Calculated properties

[GGA-PBEsol] ordered Ta3ZnGa0.5Al1.5 (C2, #5): calculated electronic band gap = 0.00 eV
[r²SCAN] calcium yttrium oxide (Ca2Y2O5) (Pbam, #55): calculated electronic band gap = 4.03 eV